Calculated properties

V6IrSi (Pm-3, No. 200) by r2SCAN → ρ(300 K) 91 μΩ cm
WN (Pm-3m, No. 221) by PBEsol → ρ(300 K) 16 μΩ cm